Calculated properties

* GaSc3O (C2/m, #12): r2SCAN ρλ product along the least favorable axis 38.9 ×10⁻¹⁶ Ω m²
* LaYPtGa (Amm2): r2SCAN ρλ product along the least favorable axis 32.0 ×10⁻¹⁶ Ω m²
* Zr2TiAgC (P4/mmm): r2SCAN ρλ product along the least favorable axis 18.7 ×10⁻¹⁶ Ω m²
* IrMg4Ca (Pmma, #51): r2SCAN ρλ product along the least favorable axis 31.6 ×10⁻¹⁶ Ω m²
* GaPtRhHf (I-4m2, #119): r2SCAN ρλ product along the least favorable axis 67.5 ×10⁻¹⁶ Ω m²
* BiPtBaSb (Cmcm, #63): r²SCAN+rVV10 ρλ product along the least favorable axis 53.2 ×10⁻¹⁶ Ω m²
* MnTiAs2 (P-3m1, #164): r2SCAN ρλ product along the least favorable axis 15.1 ×10⁻¹⁶ Ω m², current spin polarisation P 22 %
* Ir2Ti2La (I4/mmm, #139): r2SCAN ρλ product along the least favorable axis 19.0 ×10⁻¹⁶ Ω m²